First-principles data

Within DFT (r2SCAN), Ni10Pd2Sn3Te2 (I4mm) is found to have a magnetic moment of 0.00 μB per formula unit.
Nb5VSb2 (P-4m2) was studied in DFT (r2SCAN), where its magnetic moment equals 0.00 μB per formula unit.
KNaMn2Fe2As4 (Cmm2) was studied in DFT (r2SCAN) (remark: another spin order may be lower), where its magnetic moment equals 7.90 μB per formula unit.
Ti13C12Bi (P3m1) was studied in DFT (r2SCAN), where its magnetic moment equals 0.00 μB per formula unit.
Within DFT (r2SCAN), AuGaSiSe4 (I-4) is found to have a magnetic moment of 0.00 μB per formula unit.
Na5InO4 (Pmmn) was studied in hybrid DFT (HSE06), where its magnetic moment equals 0.00 μB per formula unit.
Hf4VO8 (Pmmn) was studied in DFT (r2SCAN), where its magnetic moment equals 0.00 μB per formula unit.
Within DFT (r2SCAN), Lu2Mn2O3Se2 (I4/mmm) (remark: not the ground state) is found to have a magnetic moment of 10.00 μB per formula unit.
Rb2InGaF6 (Fm-3m) was studied in DFT (r2SCAN), where its magnetic moment equals 0.00 μB per formula unit.
KGe2N3 (C2/c) was studied in DFT (r2SCAN), where its magnetic moment equals 0.00 μB per formula unit.
Within hybrid DFT (HSE06), RbRa2Nb3O10 (P4/mmm) is found to have a magnetic moment of 0.00 μB per formula unit.
Within WC, antiperovskite Mn3SnN (Pm-3m) (remark: other calculations of this phase find no net moment) is found to have a magnetic moment of 9.30 μB per formula unit.
VCr2P3 (P63/mmc) was studied in DFT (r2SCAN), where its magnetic moment equals 0.00 μB per formula unit.
Within hybrid DFT (HSE06), FeHfF6 (R-3) (remark: another spin order may be lower) is found to have a magnetic moment of 4.0 μB per formula unit.
MnTlAl2 (I4/mmm) was studied in LDA+SOC (remark: not the ground state), where its magnetic moment equals 2.55 μB per formula unit.
Within r2SCAN+U+rVV10, TiBrCl2 (Cmcm) is found to have a magnetic moment of 0.00 μB per formula unit.